Simulation summary

We ran r²SCAN on orthorhombic manganese iron nickel boride MnFeNi2B4 (Imm2, orthorhombic) and found that its unit-cell volume is 129.1 Å³ and its number of formula units Z is 2.
When rhombohedral barium palladium silver hydride Ba4Pd9Ag4H2 (R-3m, rhombohedral) is calculated with r²SCAN, the conventional cell volume (hexagonal axes, 57 atoms) is 1139 Å³.
We ran r²SCAN+rVV10 on rhombohedral rubidium niobate (R3m, rhombohedral) and found that its volume of the conventional unit cell (hexagonal axes) is 202.5 Å³, its number of atoms in the cell is 15 and its volume per atom is 13.50 Å³.
We ran r²SCAN on Ca2ZrTiN4 (P4mm) and found that its volume of the conventional unit cell is 118.0 Å³ and its number of atoms in the cell is 8.
We ran PBEsol on orthorhombic nickel tin silicide Ni4SnSi3 (Cmm2, orthorhombic) and found that its conventional cell volume is 201.6 Å³ and its number of formula units Z is 2.
We ran LDA on monoclinic Cd3Zn3Te5Se (Cm, monoclinic) and found that its cell volume V is 689.5 Å³ and its number of atoms in the cell is 24.
When Cd2Zn4STe2Se3 (Cm) is calculated with PET-MAD-S 1.6 (machine-learned potential), the conventional cell volume is 623.9 Å³, the number of atoms in the cell is 24 and the volume per atom is 26.00 Å³.
We ran r²SCAN on tetragonal magnesium cadmium zinc oxide Mg2CdZnO4 (I-42m, tetragonal) and found that its unit cell volume is 204.5 Å³ and its number of atoms in the cell is 16.